First-principles data

* RbGa3I4 [Cmmm]: r2SCAN+rVV10 minimum Ga–I interatomic distance 3.23 angstrom, minimum Rb–I interatomic distance 3.49 angstrom
* Ba$_{3}$Cu$_{2}$PuO$_{9}$ [C2/m]: r2SCAN+U minimum Cu–O interatomic distance 1.95 angstrom, minimum Pu–O interatomic distance 1.95 angstrom, minimum Ba–O interatomic distance 2.70 angstrom
* Mo$_{3}$NiB$_{3}$ [Cmcm]: r2SCAN meta-GGA smallest boron–boron separation d$_{min}$ 1.86 angstrom, minimum Ni–B interatomic distance 2.08 angstrom, minimum Mo–B interatomic distance 2.30 angstrom
* ScNiIn [Pmma]: r2SCAN meta-GGA smallest nickel–nickel separation d$_{min}$ 2.53 angstrom, minimum Ni–In interatomic distance 2.60 angstrom, minimum Sc–Ni interatomic distance 2.66 angstrom
* tricalcium silicate (Ca$_{3}$SiO$_{5}$) [Cm]: r2SCAN meta-GGA minimum Si–O interatomic distance 1.62 angstrom, minimum Ca–O interatomic distance 2.23 angstrom
* hexagonal B3H12Li2Rb [#180]: r2SCAN meta-GGA minimum B–H interatomic distance 1.22 angstrom, minimum Li–H interatomic distance 1.91 angstrom, minimum Rb–H interatomic distance 2.87 angstrom
* CuCdSnO$_{4}$ [Imma]: r2SCAN+U minimum Cu–O interatomic distance 2.01 angstrom, minimum Sn–O interatomic distance 2.07 angstrom, minimum Cd–O interatomic distance 2.17 angstrom
* FeCoNi$_{2}$ [P4/mmm]: r2SCAN meta-GGA minimum Fe–Co interatomic distance 2.46 angstrom, smallest nickel–nickel separation d$_{min}$ 2.46 angstrom
* Pb4Bi2Po2S5 [R-3m]: r2SCAN+rVV10 minimum Pb–S interatomic distance 2.97 angstrom, minimum Bi–S interatomic distance 3.01 angstrom, minimum Bi–Po interatomic distance 3.10 angstrom
* C$_{7}$H$_{6}$BrNO [P2$_{1}$/c]: r2SCAN+rVV10 minimum H–O interatomic distance 0.99 angstrom, minimum C–H interatomic distance 1.08 angstrom, minimum C–N interatomic distance 1.28 angstrom, smallest carbon–carbon separation d$_{min}$ 1.38 angstrom, minimum C–Br interatomic distance 1.91 angstrom
* LaYSc$_{2}$ [Cmmm]: r2SCAN meta-GGA minimum La–Sc interatomic distance 3.41 angstrom, minimum Y–Sc interatomic distance 3.41 angstrom
* La$_{2}$RuAg [P4/mmm]: r2SCAN meta-GGA minimum La–Ru interatomic distance 3.06 angstrom, minimum La–Ag interatomic distance 3.35 angstrom
* Ti$_{5}$AlSb$_{2}$ [I4/mcm]: r2SCAN meta-GGA smallest aluminum–aluminum separation d$_{min}$ 2.60 angstrom, smallest titanium–titanium separation d$_{min}$ 2.60 angstrom, minimum Ti–Al interatomic distance 2.74 angstrom, minimum Ti–Sb interatomic distance 2.74 angstrom
* LaRh$_{3}$Si$_{2}$ [P6/mmm]: r2SCAN meta-GGA minimum Rh–Si interatomic distance 2.44 angstrom, minimum La–Si interatomic distance 3.25 angstrom
* Na2Os4O7(SeO3)4 [P-1]: r2SCAN meta-GGA minimum Se–O interatomic distance 1.65 angstrom, minimum Os–O interatomic distance 1.85 angstrom, minimum Na–O interatomic distance 2.34 angstrom
* arsenic oxytrifluoride (AsOF$_{3}$) [P1]: r2SCAN+rVV10 minimum As–F interatomic distance 1.66 angstrom, minimum As–O interatomic distance 1.66 angstrom
* La$_{3}$ZnAl$_{2}$ [P-3m1]: r2SCAN meta-GGA minimum La–Al interatomic distance 3.27 angstrom, minimum La–Zn interatomic distance 3.28 angstrom
* cobalt ultraphosphate (CoP$_{4}$O$_{11}$) [P2$_{1}$/c]: r2SCAN+U minimum P–O interatomic distance 1.45 angstrom, minimum Co–O interatomic distance 2.07 angstrom
* Cs$_{2}$NbNiS$_{4}$ [Fddd]: r2SCAN+rVV10 minimum Ni–S interatomic distance 2.28 angstrom, minimum Nb–S interatomic distance 2.29 angstrom, minimum Cs–S interatomic distance 3.57 angstrom
* KAgSeCl$_{6}$ [P312]: r2SCAN+rVV10 minimum Se–Cl interatomic distance 2.42 angstrom, minimum Ag–Cl interatomic distance 2.72 angstrom, minimum K–Cl interatomic distance 3.08 angstrom
* MnSnSe$_{4}$ [P2/m]: r2SCAN+rVV10 minimum Mn–Se interatomic distance 2.52 angstrom, minimum Sn–Se interatomic distance 2.68 angstrom
* Zr$_{4}$FeRh [P4/mcc]: r2SCAN meta-GGA minimum Zr–Fe interatomic distance 2.71 angstrom, minimum Zr–Rh interatomic distance 2.81 angstrom
* CuInZrTe$_{3}$ [Pnma]: r2SCAN+rVV10 minimum Cu–Te interatomic distance 2.62 angstrom, minimum Zr–Te interatomic distance 2.81 angstrom, minimum In–Te interatomic distance 3.25 angstrom
* Cs$_{3}$La$_{2}$NpTe$_{6}$ [C2/m]: r2SCAN+rVV10 minimum Np–Te interatomic distance 3.19 angstrom, minimum La–Te interatomic distance 3.24 angstrom, minimum Cs–Te interatomic distance 3.80 angstrom
* AlP [P42/mnm]: r2SCAN meta-GGA minimum Al–P interatomic distance 2.36 angstrom
* Pd$_{15}$PtBi$_{4}$ [P4/mmm]: r2SCAN meta-GGA minimum Pd–Bi interatomic distance 2.78 angstrom, smallest palladium–palladium separation d$_{min}$ 2.79 angstrom, minimum Pd–Pt interatomic distance 2.79 angstrom
* Ca$_{2}$Pd$_{21}$Si$_{6}$ [Fm-3m]: r2SCAN meta-GGA minimum Pd–Si interatomic distance 2.38 angstrom, smallest palladium–palladium separation d$_{min}$ 2.69 angstrom, minimum Ca–Pd interatomic distance 2.83 angstrom
* SrAu$_{5}$ [P6/mmm]: r2SCAN meta-GGA smallest gold–gold separation d$_{min}$ 2.82 angstrom, minimum Sr–Au interatomic distance 3.27 angstrom
* LiTlSnBr$_{4}$ [P2$_{1}$/m]: r2SCAN+rVV10 minimum Li–Br interatomic distance 2.43 angstrom, minimum Sn–Br interatomic distance 2.82 angstrom, minimum Tl–Br interatomic distance 3.16 angstrom
* ScFeAl [Amm2]: r2SCAN meta-GGA smallest iron–iron separation d$_{min}$ 2.44 angstrom, minimum Fe–Al interatomic distance 2.52 angstrom, minimum Sc–Al interatomic distance 2.91 angstrom, minimum Sc–Fe interatomic distance 2.92 angstrom
* ScTiCo [P-62m]: r2SCAN meta-GGA minimum Ti–Co interatomic distance 2.34 angstrom, minimum Sc–Co interatomic distance 2.59 angstrom
* C$_{10}$H$_{22}$CoN$_{4}$O$_{16}$P$_{4}$ [P-1]: r2SCAN+U+rVV10 minimum H–O interatomic distance 0.97 angstrom, minimum N–H interatomic distance 1.04 angstrom, minimum H–C interatomic distance 1.07 angstrom, minimum N–C interatomic distance 1.33 angstrom, minimum C–O interatomic distance 1.43 angstrom, minimum P–O interatomic distance 1.50 angstrom